Calculated properties

HSE gives interstitial Ag in a-La2Hf2O7 (remark: this method missed its lab check; a learned potential made the glass) a σ[ε_vert(+2→+1) − E_VBM] over sites of 0.21 eV, a σ[ε_vert(0→+1) − E_VBM] over sites of 0.50 eV, a σ[ε_vert(0→-1) − E_VBM] over sites of 0.37 eV and a σ[ε_vert(-1→0) − E_VBM] over sites of 0.35 eV.

HSE predicts that Hf replacing La in a-La2Si2O7 (remark: this method missed its lab check; a learned potential made the glass) has a σ[ε_vert(0→+1) − E_VBM] over sites of 0.86 eV and a σ[ε_vert(-1→0) − E_VBM] over sites of 0.26 eV.

HSE gives Be replacing Hf in a-HfO2 (remark: this method missed its lab check; a learned potential made the glass; only 2 of 6 sites gave a value) a σ[ε_vert(-2→-1) − E_VBM] over sites of 0.04 eV.

HSE predicts that interstitial Ni in amorphous SiO2 (remark: this method missed its lab check; a learned potential made the glass; HSE06 spreads holes too much in silica) has a σ[ε_vert(+2→+1) − E_VBM] over sites of 0.50 eV, a σ[ε_vert(+1→+2) − E_VBM] over sites of 0.25 eV and a σ[ε_vert(0→+1) − E_VBM] over sites of 0.69 eV.

HSE gives S replacing Ta in a-Ta2O5 (remark: this method missed its lab check; a learned potential made the glass) a σ[ε_vert(0→-1) − E_VBM] over sites of 0.21 eV and a σ[ε_vert(-1→0) − E_VBM] over sites of 0.13 eV.

HSE gives V on Si's site in amorphous Si2N2O (remark: this method missed its lab check in oxides; a learned potential made the glass) a σ[ε_vert(+1→0) − E_VBM] over sites of 0.77 eV, a σ[ε_vert(0→-1) − E_VBM] over sites of 0.57 eV, a σ[ε_vert(-1→0) − E_VBM] over sites of 0.59 eV and a σ[ε_vert(-2→-1) − E_VBM] over sites of 1.04 eV.

HSE predicts that N on O's site in amorphous HfAl2O5 (remark: this method missed its lab check; a learned potential made the glass; often inside a band) has a σ[ε_vert(0→+1) − E_VBM] over sites of 0.10 eV.

HSE predicts that Bi replacing Si in a-Si4N2O5 (remark: this method missed its lab check in oxides; a learned potential made the glass; HSE06 spreads holes too much in silica; only 3 of 6 sites gave a value) has a σ[ε_vert(-1→-2) − E_VBM] over sites of 1.14 eV.

HSE gives Ta replacing Ge in a-GeO2 (remark: this method missed its lab check; a learned potential made the glass; only 2 of 6 sites gave a value) a σ[ε_vert(0→+1) − E_VBM] over sites of 0.40 eV and a σ[ε_vert(-1→0) − E_VBM] over sites of 0.10 eV.

HSE predicts that H on O's site in amorphous Zr2Al2O7 (remark: this method missed its lab check; a learned potential made the glass; only 2 of 6 sites gave a value) has a σ[ε_vert(-1→0) − E_VBM] over sites of 1.13 eV.

HSE gives C replacing O in a-Sc2O3 (remark: this method missed its lab check; a learned potential made the glass; only 3 of 6 sites gave a value) a σ[ε_vert(+2→+1) − E_VBM] over sites of 0.25 eV.

HSE predicts that Cu replacing Al in a-Al2SiO5 (remark: this method missed its lab check; a learned potential made the glass; HSE06 spreads holes too much in silica; often inside a band) has a σ[ε_vert(-1→-2) − E_VBM] over sites of 0.64 eV.

HSE gives Cr replacing Si in a-Na2Si2O5 (remark: this method missed its lab check; a learned potential made the glass; HSE06 spreads holes too much in silica; often inside a band) a σ[ε_vert(0→-1) − E_VBM] over sites of 0.39 eV.

HSE gives Be replacing Si in a-SiN1.333 (remark: this method missed its lab check in oxides; a learned potential made the glass; only 2 of 6 sites gave a value) a σ[ε_vert(-2→-1) − E_VBM] over sites of 0.14 eV.

HSE predicts that interstitial Au in a-La2O3 (remark: this method missed its lab check; a learned potential made the glass; often inside a band) has a σ[ε_vert(+2→+3) − E_VBM] over sites of 0.70 eV.

HSE predicts that Ge on Ga's site in amorphous Ga2O3 (remark: this method missed its lab check; a learned potential made the glass) has a σ[ε_vert(0→+1) − E_VBM] over sites of 0.42 eV and a σ[ε_vert(-1→0) − E_VBM] over sites of 0.42 eV.

HSE gives S on O's site in amorphous Hf2Si2O5N2 (remark: this method missed its lab check in oxides; a learned potential made the glass) a σ[ε_vert(+1→0) − E_VBM] over sites of 0.48 eV.

HSE predicts that Sb replacing Te in a-TeO2 (remark: this method missed its lab check; a learned potential made the glass; only 2 of 6 sites gave a value) has a σ[ε_vert(+1→0) − E_VBM] over sites of 0.23 eV and a σ[ε_vert(-1→0) − E_VBM] over sites of 0.23 eV.